{"compound": "Mg3In4Sn", "space_group": "C2/m, #12", "method": "r²SCAN", "minimum In–In interatomic distance [Å]": 3.14, "first-neighbor distance r(Mg–In) [Å]": 3.16, "first-neighbor distance r(Mg–Sn) [Å]": 3.18}
{"compound": "Na17Ba14CaN6", "space_group": "P-1, #2", "method": "r²SCAN", "first-neighbor distance r(Ba–N) [Å]": 2.46, "first-neighbor distance r(Ca–N) [Å]": 2.54, "minimum Na–Na interatomic distance [Å]": 3.58}
{"compound": "Ba3PbTa2O9", "space_group": "P-3m1", "method": "r²SCAN", "first-neighbor distance r(Ta–O) [Å]": 1.90, "first-neighbor distance r(Pb–O) [Å]": 2.44, "first-neighbor distance r(Ba–O) [Å]": 2.89}
{"compound": "Sr2Zn3Ga5", "space_group": "Ibam, #72", "method": "r²SCAN", "first-neighbor distance r(Zn–Ga) [Å]": 2.52, "minimum Ga–Ga interatomic distance [Å]": 2.61, "first-neighbor distance r(Sr–Ga) [Å]": 3.29}
{"compound": "Rb3Al2H9", "space_group": "P63/mmc, #194", "method": "r²SCAN", "first-neighbor distance r(Al–H) [Å]": 1.68, "first-neighbor distance r(Rb–H) [Å]": 2.88}
{"compound": "ordered Mg0.5Zn0.5Al2", "space_group": "Cmc21, #36", "method": "r²SCAN", "minimum Al–Al interatomic distance [Å]": 2.82, "first-neighbor distance r(Zn–Al) [Å]": 2.82, "first-neighbor distance r(Mg–Zn) [Å]": 2.84}
{"compound": "ZrTiCr2Fe2", "space_group": "Cm, #8", "method": "r²SCAN", "minimum Cr–Cr interatomic distance [Å]": 2.33, "first-neighbor distance r(Cr–Fe) [Å]": 2.37, "first-neighbor distance r(Ti–Cr) [Å]": 2.69, "first-neighbor distance r(Ti–Fe) [Å]": 2.71, "first-neighbor distance r(Zr–Cr) [Å]": 2.92, "first-neighbor distance r(Zr–Fe) [Å]": 2.92}
{"compound": "ScPd", "space_group": "Pnma, #62", "method": "r²SCAN", "first-neighbor distance r(Sc–Pd) [Å]": 2.69}
{"compound": "TlS2AtO8", "space_group": "C2/m", "method": "r²SCAN", "first-neighbor distance r(S–O) [Å]": 1.44, "first-neighbor distance r(At–O) [Å]": 2.22, "first-neighbor distance r(Tl–O) [Å]": 2.86}
{"compound": "Ti6MoCo5", "space_group": "Cmmm, #65", "method": "r²SCAN", "first-neighbor distance r(Ti–Co) [Å]": 2.57, "first-neighbor distance r(Ti–Mo) [Å]": 2.62}
{"compound": "NiTiF6", "space_group": "R-3, #148", "method": "r²SCAN+U", "first-neighbor distance r(Ti–F) [Å]": 1.87, "first-neighbor distance r(Ni–F) [Å]": 2.00}
{"compound": "NiPtO3", "space_group": "R-3, #148", "method": "r²SCAN+U", "first-neighbor distance r(Ni–O) [Å]": 2.00, "first-neighbor distance r(Pt–O) [Å]": 2.01}
{"compound": "Gd2Rh2Pb", "space_group": "Cmmm", "method": "r²SCAN", "first-neighbor distance r(Rh–Pb) [Å]": 2.77, "first-neighbor distance r(Gd–Rh) [Å]": 2.84}
{"compound": "La6BiAs2Se3", "space_group": "C2/m, #12", "method": "r²SCAN+rVV10", "first-neighbor distance r(La–Se) [Å]": 3.03, "first-neighbor distance r(La–As) [Å]": 3.04, "first-neighbor distance r(La–Bi) [Å]": 3.19}
{"compound": "Pd6Cu5Al", "space_group": "Cmmm", "method": "r²SCAN", "first-neighbor distance r(Pd–Al) [Å]": 2.56, "first-neighbor distance r(Pd–Cu) [Å]": 2.57}
{"compound": "Eu4PdPt3", "space_group": "Pmm2, #25", "method": "r²SCAN", "first-neighbor distance r(Pd–Pt) [Å]": 2.82, "minimum Pt–Pt interatomic distance [Å]": 2.85, "first-neighbor distance r(Eu–Pt) [Å]": 3.03, "first-neighbor distance r(Eu–Pd) [Å]": 3.05}
{"compound": "LaNi6Sn6", "space_group": "Immm, #71", "method": "r²SCAN", "first-neighbor distance r(Ni–Sn) [Å]": 2.64, "minimum Sn–Sn interatomic distance [Å]": 2.77, "first-neighbor distance r(La–Sn) [Å]": 2.95}
{"compound": "Hg2SeIBr", "space_group": "C2/m, #12", "method": "r²SCAN+rVV10", "first-neighbor distance r(Hg–Se) [Å]": 2.47, "first-neighbor distance r(Hg–Br) [Å]": 2.50, "first-neighbor distance r(Hg–I) [Å]": 2.78}
{"compound": "Hf3VPd12", "space_group": "P4/mmm, #123", "method": "r²SCAN", "first-neighbor distance r(Hf–Pd) [Å]": 2.77, "minimum Pd–Pd interatomic distance [Å]": 2.77, "first-neighbor distance r(V–Pd) [Å]": 2.77}
{"compound": "YbTcRhSi2", "space_group": "I-4m2, #119", "method": "r²SCAN", "first-neighbor distance r(Rh–Si) [Å]": 2.38, "first-neighbor distance r(Tc–Si) [Å]": 2.38, "first-neighbor distance r(Yb–Tc) [Å]": 3.18}
{"compound": "RbNaPH", "space_group": "P3m1, #156", "method": "r²SCAN+rVV10", "first-neighbor distance r(P–H) [Å]": 1.44, "first-neighbor distance r(Na–P) [Å]": 2.89, "first-neighbor distance r(Rb–H) [Å]": 3.00}
{"compound": "CaNiGa4", "space_group": "Cmcm", "method": "r²SCAN", "first-neighbor distance r(Ni–Ga) [Å]": 2.33, "minimum Ga–Ga interatomic distance [Å]": 2.60, "first-neighbor distance r(Ca–Ga) [Å]": 2.97}
{"compound": "CsAu3Te2", "space_group": "P-3m1, #164", "method": "r²SCAN+rVV10", "first-neighbor distance r(Au–Te) [Å]": 2.60, "first-neighbor distance r(Cs–Te) [Å]": 3.92}
{"compound": "Cs2PaCl7", "space_group": "C2/c, #15", "method": "r²SCAN+rVV10", "first-neighbor distance r(Pa–Cl) [Å]": 2.60, "first-neighbor distance r(Cs–Cl) [Å]": 3.43}